| formula | symmetry | theory | width of the clear window above the lowest plasmon [eV] | width of the hyperbolic range of photon energy [eV] | chroma C* | lightness L* | redness a* | yellowness b* |
|---|---|---|---|---|---|---|---|---|
| ScBaO₃ | Pm3̄m | r2SCAN | 0.09 | 0.00 | 27 | 25 | 26 | 7 |
| rock-salt LuTe | Fm3̄m | r2SCAN | 0.00 | 0.00 | 46 | 72 | -6 | 45 |